{"compound": "BaPd2Pt6HgSi8", "space_group": "#1", "system": "He_i", "method": "DFT (PBEsol)", "total magnetic moment of the cell with one extra He atom relative to the pristine cell [Bohr magnetons]": 0.00}